DFT results

## Mg5SiP2 (R-3m)
r²SCAN+rVV10 results
total magnetic moment: 0.00 μB/formula unit

## Mg$_3$RuO$_5$ (Cmcm, #63)
r²SCAN results
remark: the magnetic order is undecided
total magnetic moment: 0.00 μB/formula unit

## AlB2-type manganese diboride
TPSS results
remark: not the ground state
total magnetic moment: 1.76 μB/formula unit

## 1T-tantalum disulfide
optB86b-vdW results
total magnetic moment: 0.00 μB/formula unit

## TlCaN (P4/nmm)
r²SCAN results
total magnetic moment: 0.00 μB/formula unit

## HfTiV$_2$O$_8$ (C222, #21)
GGA-PBEsol results
remark: another spin order may be lower
total magnetic moment: 1.95 μB/formula unit

## Co2O3 (R-3c)
r²SCAN+U results
total magnetic moment: 0.00 μB/formula unit

## Mn$_3$AsN (P-4m2, #115)
r²SCAN results
total magnetic moment: 0.00 μB/formula unit

## La$_3$MnSb$_5$ (P6$_3$/mcm, #193)
r²SCAN+rVV10 results
total magnetic moment: 3.77 μB/formula unit

## LaY$_2$Ag$_3$ (P-3m1, #164)
r²SCAN results
total magnetic moment: 0.00 μB/formula unit

## HgCl2 (Pnma)
HSE06+D3 results
total magnetic moment: 0.00 μB/formula unit

## V$_2$Pd$_5$Rh (I4/mmm, #139)
GGA-PBEsol results
remark: another spin order may be lower
total magnetic moment: 1.51 μB/formula unit

## PrPdGa (Pnma, #62)
TASK results
remark: other calculations of this phase find no net moment
total magnetic moment: 2.36 μB/formula unit

## Ti$_6$Co$_3$Al$_7$ (Pmm2, #25)
GGA-PBEsol results
total magnetic moment: 0.03 μB/formula unit

## B2 TiAu
r²SCAN results
remark: doubtful; another spin order may be lower
total magnetic moment: 1.12 μB/formula unit

## Fe$_2$Pd$_3$Pt$_3$ (Fmmm, #69)
r²SCAN results
remark: not the ground state
total magnetic moment: 9.25 μB/formula unit

## Mn$_4$Ir$_7$Ge$_6$ (Im-3m, #229)
GGA-PBEsol results
total magnetic moment: 0.00 μB/formula unit

## Mn$_2$IrRh$_2$PtAlGa (I2$_1$2$_1$2$_1$, #24)
GGA-PBEsol results
remark: another spin order may be lower
total magnetic moment: 8.90 μB/formula unit

## Cd$_2$Ru$_3$O$_8$ (C2/m, #12)
GGA-PBEsol results
total magnetic moment: 0.08 μB/formula unit

## MgHfN$_2$ (I4$_1$/amd, #141)
r²SCAN results
total magnetic moment: 0.00 μB/formula unit

## EuNi$_2$In$_2$ (C2/m, #12)
GGA-PBEsol results
remark: another spin order may be lower
total magnetic moment: 6.85 μB/formula unit

## Ca4P2O (I4/mmm)
r²SCAN results
total magnetic moment: 0.00 μB/formula unit

## Mn$_2$GaCr$_3$Se$_8$ (R-3m, #166)
r²SCAN results
total magnetic moment: 0.00 μB/formula unit

## KPd2F5 (Pnma)
r²SCAN results
total magnetic moment: 0.00 μB/formula unit

## Be$_3$BN$_3$ (P6$_3$/mmc, #194)
GGA-PBE results
total magnetic moment: 0.00 μB/formula unit

## PbBiTe$_2$Br (Pnma, #62)
r²SCAN+rVV10 results
total magnetic moment: 0.00 μB/formula unit

## Ti$_3$Ag$_4$ (I4/mmm, #139)
HISS results
remark: other calculations of this phase find no net moment
total magnetic moment: 0.84 μB/formula unit

## NiAu (R-3m, #166)
GGA-PBE results
total magnetic moment: 0.37 μB/formula unit

## Mn$_2$Ge (Fmmm, #69)
HSE results
remark: other calculations of this phase find no net moment
total magnetic moment: 8.00 μB/formula unit

## MgCd$_2$As$_2$ (Ibca, #73)
r²SCAN results
total magnetic moment: 0.00 μB/formula unit

## CaCdFe$_2$Ge$_4$O$_{12}$ (C2, #5)
r²SCAN results
remark: another spin order may be lower
total magnetic moment: 8.09 μB/formula unit

## Cs2Rb2RhO4 (Cm)
M06-SX results
remark: another spin order may be lower
total magnetic moment: 3.00 μB/formula unit